formula	symmetry	case	method	remark	result
monoclinic NbPdNiTe3	P21/m	-	r²SCAN+rVV10	-	field gradient Vzz (Ni) 3.00 ×10²¹ V/m²; field gradient's asymmetry (Ni) 0.14; quadrupole coupling size (Ni) 11.8 MHz; highest NQR line (Ni) 5.90 MHz; field gradient Vzz (Pd) -4.81 ×10²¹ V/m²; field gradient's asymmetry (Pd) 0.61
monoclinic V2ZrLi3S6	C2/m	-	DFT (r2SCAN)	-	volume 17 Å³/atom
monoclinic Lu2SiO5 (11-1)/orthorhombic Ca2Sn (100) junction	-	-	r²SCAN+rVV10 with HSE06 band edges	-	valence offset (film less substrate) -5.25 eV; conduction offset (film less substrate) 0.882 eV
orthorhombic FeMn3Ta4	Pmmm	-	DFT (r2SCAN)	-	unscreened plasma energy of free electrons 4.12 eV; least unscreened plasma energy over polarisations 3.77 eV; lowest plasmon 22.26 eV; sunlight absorbed by an opaque piece 44 %; daylight through a 10 nm film 12 %; width of hyperbolic range 0.00 eV
orthorhombic Co2Si (001)/δ-ZnCl2 (110) interface	-	-	r²SCAN+rVV10	this method failed a lab check: work of separation	work of separation 0.800 J/m²
tetragonal InCu2Y2	P4/mbm	ε_[110] = +2.4%, uniaxial	hybrid DFT (HSE06)	-	density of states within about 0.2 eV of the Fermi level 0.641 states/eV per atom; uniaxial stress, positive in tension 1.649 GPa
HfNbCSn	-	(10-10) film, about 8 Å thick	DFT-LDA	-	density of states within about 0.2 eV of the Fermi level 0.731 states/eV per atom
Ag2Al2TeSe3	C2	-	r²SCAN+rVV10	-	field gradient Vzz (Ag) 4.13 ×10²¹ V/m²; field gradient's asymmetry (Ag) 0.23; field gradient Vzz (Al) 0.21 ×10²¹ V/m²; field gradient's asymmetry (Al) 0.34; quadrupole coupling size (Al) 0.743 MHz; highest NQR line (Al) 0.218 MHz
monoclinic Al4Ru	Cm	-	DFT (r2SCAN)	-	absorption of a small sphere in water (400 to 700 nm) 9.4 μm²/μm³; absorption of a small sphere in water (700 to 1350 nm) 5.3 μm²/μm³
LuCl3	P63/m	-	SevenNet-0+D3(BJ) (machine-learned potential)	-	volume 25 Å³/atom
rhombohedral Cr2VRu2N5	R3m	-	DFT (r2SCAN)	doubtful	net magnetic moment 0.6 μB/atom
triclinic Ba3WO6 (tribarium tungstate)	P-1	-	r²SCAN + SOC	-	valence spin splitting 0.00 meV; valence spin splitting coefficient α 0.00 eV Å; conduction spin splitting 0.00 meV; conduction spin splitting coefficient α 0.00 eV Å